{"compound": "KH₂PO₄ (potassium dihydrogen phosphate)", "space_group": "P-1", "system": "free carriers (electrons)", "method": "r2SCAN with spin–orbit coupling", "peak τ-scaled power factor σS²/τ at room temperature [×10¹⁰ W/(m K² s)]": 3.0, "peak τ-scaled power factor σS²/τ at 600 K [×10¹⁰ W/(m K² s)]": 8.5, "peak τ-scaled power factor σS²/τ at 900 K [×10¹⁰ W/(m K² s)]": 15}
{"compound": "Ga₂Te₃ (gallium(III) telluride)", "space_group": "Imm2", "system": "free carriers (electrons)", "method": "r2SCAN with spin–orbit coupling", "remark": "The undoped crystal's own electrons and holes change the coefficient by 10 μV/K or more up to 10¹⁸ per cm³ at 600 K and up to 10¹⁹ at 900 K, and the second set's often at heavier doping and lower temperature too. Those values hang on the gap, and on giving electrons and holes the same relaxation time. r2SCAN usually makes a gap too narrow. HSE06 gives these bands a gap of 0.92 eV", "maximum PF/τ at room temperature with a Seebeck coefficient of at least 100 μV/K in magnitude [×10¹⁰ W/(m K² s)]": 14}
{"compound": "SrAl₂S₄ (strontium thioaluminate)", "space_group": "Cccm", "system": "free carriers (electrons)", "method": "HSE06 with spin–orbit coupling", "peak τ-scaled power factor σS²/τ at room temperature [×10¹⁰ W/(m K² s)]": 11, "peak τ-scaled power factor σS²/τ at 600 K [×10¹⁰ W/(m K² s)]": 27, "peak τ-scaled power factor σS²/τ at 900 K [×10¹⁰ W/(m K² s)]": 39}
{"compound": "Rb₃(B₁₂H₁₂)Br", "space_group": "R-3m", "system": "holes in the valence band", "method": "r2SCAN with spin–orbit coupling", "peak τ-scaled power factor σS²/τ at room temperature [×10¹⁰ W/(m K² s)]": 9.7, "peak τ-scaled power factor σS²/τ at 600 K [×10¹⁰ W/(m K² s)]": 10, "peak τ-scaled power factor σS²/τ at 900 K [×10¹⁰ W/(m K² s)]": 9.5}
{"compound": "zinc-blende ZnPo", "system": "free carriers (electrons)", "method": "HSE06 with spin–orbit coupling", "peak τ-scaled power factor σS²/τ at room temperature [×10¹⁰ W/(m K² s)]": 0.55, "peak τ-scaled power factor σS²/τ at 600 K [×10¹⁰ W/(m K² s)]": 1.7, "peak τ-scaled power factor σS²/τ at 900 K [×10¹⁰ W/(m K² s)]": 3.9}
{"compound": "SbO(PO₄)", "space_group": "C2/c", "system": "holes in the valence band", "method": "HSE06 with spin–orbit coupling", "peak τ-scaled power factor σS²/τ at room temperature [×10¹⁰ W/(m K² s)]": 13, "peak τ-scaled power factor σS²/τ at 600 K [×10¹⁰ W/(m K² s)]": 20, "peak τ-scaled power factor σS²/τ at 900 K [×10¹⁰ W/(m K² s)]": 22}
{"compound": "CaAl2Si2-type BaMg₂As₂", "space_group": "P-3m1", "system": "holes in the valence band", "method": "HSE06 with spin–orbit coupling", "maximum PF/τ at 600 K with a Seebeck coefficient of at least 100 μV/K in magnitude [×10¹⁰ W/(m K² s)]": 27}
{"compound": "Ba₆OSe₃S₂", "space_group": "C2/m", "system": "holes in the valence band", "method": "r2SCAN with spin–orbit coupling", "peak τ-scaled power factor σS²/τ at room temperature [×10¹⁰ W/(m K² s)]": 14, "peak τ-scaled power factor σS²/τ at 600 K [×10¹⁰ W/(m K² s)]": 32, "peak τ-scaled power factor σS²/τ at 900 K [×10¹⁰ W/(m K² s)]": 42}
{"compound": "La₂AuP₂O", "space_group": "C2/m", "system": "holes in the valence band", "method": "HSE06 with spin–orbit coupling", "peak τ-scaled power factor σS²/τ at room temperature [×10¹⁰ W/(m K² s)]": 5.6, "peak τ-scaled power factor σS²/τ at 600 K [×10¹⁰ W/(m K² s)]": 14, "peak τ-scaled power factor σS²/τ at 900 K [×10¹⁰ W/(m K² s)]": 19}
{"compound": "CuGa5S8", "space_group": "P-42m", "system": "electrons", "method": "HSE06 with spin–orbit coupling", "peak τ-scaled power factor σS²/τ at room temperature [×10¹⁰ W/(m K² s)]": 4.5, "peak τ-scaled power factor σS²/τ at 600 K [×10¹⁰ W/(m K² s)]": 15, "peak τ-scaled power factor σS²/τ at 900 K [×10¹⁰ W/(m K² s)]": 31}
{"compound": "AuAlSe₂", "space_group": "P4₂/m", "system": "holes in the valence band", "method": "HSE06 with spin–orbit coupling", "peak τ-scaled power factor σS²/τ at room temperature [×10¹⁰ W/(m K² s)]": 7.6, "peak τ-scaled power factor σS²/τ at 600 K [×10¹⁰ W/(m K² s)]": 18, "peak τ-scaled power factor σS²/τ at 900 K [×10¹⁰ W/(m K² s)]": 25}
{"compound": "spinel cadmium thioaluminate", "system": "free carriers (electrons)", "method": "r2SCAN with spin–orbit coupling", "peak τ-scaled power factor σS²/τ at room temperature [×10¹⁰ W/(m K² s)]": 8.8, "peak τ-scaled power factor σS²/τ at 600 K [×10¹⁰ W/(m K² s)]": 29, "peak τ-scaled power factor σS²/τ at 900 K [×10¹⁰ W/(m K² s)]": 55}
{"compound": "CaBiO₃", "space_group": "R3", "system": "free carriers (electrons)", "method": "HSE06 with spin–orbit coupling", "remark": "The electrons are so heavy that they may hop rather than move in bands, which the calculation assumes", "peak τ-scaled power factor σS²/τ at room temperature [×10¹⁰ W/(m K² s)]": 15, "peak τ-scaled power factor σS²/τ at 600 K [×10¹⁰ W/(m K² s)]": 15, "peak τ-scaled power factor σS²/τ at 900 K [×10¹⁰ W/(m K² s)]": 13}
{"compound": "Ag₂SiS₃", "space_group": "Cmc2₁", "system": "free carriers (electrons)", "method": "HSE06 with spin–orbit coupling", "peak τ-scaled power factor σS²/τ at room temperature [×10¹⁰ W/(m K² s)]": 2.1, "peak τ-scaled power factor σS²/τ at 600 K [×10¹⁰ W/(m K² s)]": 5.7, "peak τ-scaled power factor σS²/τ at 900 K [×10¹⁰ W/(m K² s)]": 10}
{"compound": "anti-K2NiF4-type Ba₄Sb₂O", "system": "free carriers (electrons)", "method": "r2SCAN with spin–orbit coupling", "remark": "The undoped crystal's own electrons and holes change the coefficient by 10 μV/K or more up to 10¹⁸ per cm³ at 900 K, and the second set's often at heavier doping and lower temperature too. Those values hang on the gap, and on giving electrons and holes the same relaxation time. r2SCAN usually makes a gap too narrow. HSE06 gives these bands a gap of 0.95 eV", "maximum PF/τ at room temperature with a Seebeck coefficient of at least 100 μV/K in magnitude [×10¹⁰ W/(m K² s)]": 2.5, "maximum PF/τ at 600 K with a Seebeck coefficient of at least 100 μV/K in magnitude [×10¹⁰ W/(m K² s)]": 6.4}
{"compound": "Mg4ZnO5", "space_group": "C2/m", "system": "holes", "method": "HSE06 with spin–orbit coupling", "peak τ-scaled power factor σS²/τ at room temperature [×10¹⁰ W/(m K² s)]": 28, "peak τ-scaled power factor σS²/τ at 600 K [×10¹⁰ W/(m K² s)]": 51, "peak τ-scaled power factor σS²/τ at 900 K [×10¹⁰ W/(m K² s)]": 63}